Computed values

glassy Hf0.7La0.3O0.74N0.74
functional: r2SCAN+rVV10
remark: a learned potential made the glass
vibrational entropy at 300 K: 2.75 k_B per atom
zero-point energy: 61.7 meV/atom

glassy Hf0.67La0.33ON0.56
functional: r2SCAN+rVV10
remark: a learned potential made the glass
vibrational entropy at 300 K: 2.75 k_B per atom
zero-point energy: 61.3 meV/atom

a-W53Zr28Al14Cu5
functional: r²SCAN
remark: a learned potential made the glass
vibrational entropy at 300 K: 4.29 k_B per atom
zero-point energy: 29.6 meV/atom

glassy TiO2-Ta2O5-TeO2 (molar ratio 25.8:12.4:61.8)
functional: r2SCAN+rVV10
remark: a learned potential made the glass
vibrational entropy at 300 K: 2.59 k_B per atom
zero-point energy: 67.2 meV/atom

glassy Ta2O5-ZrO2-Al2O3 (molar ratio 57.6:30.5:11.9)
functional: r2SCAN+rVV10
remark: a learned potential made the glass
vibrational entropy at 300 K: 2.32 k_B per atom
zero-point energy: 73.7 meV/atom

glassy Al2O3-HfO2 (molar ratio 48.1:51.9)
functional: r2SCAN+rVV10
remark: a learned potential made the glass
vibrational entropy at 300 K: 1.91 k_B per atom
zero-point energy: 81.8 meV/atom

glassy S38Sb27Ge21As14
functional: r2SCAN+rVV10
remark: a learned potential made the glass
vibrational entropy at 300 K: 4.39 k_B per atom
zero-point energy: 32.1 meV/atom

amorphous Si85N15 at 2.255 g/cm³
functional: r2SCAN+rVV10
remark: a learned potential made the glass
vibrational entropy at 300 K: 2.24 k_B per atom
zero-point energy: 67.4 meV/atom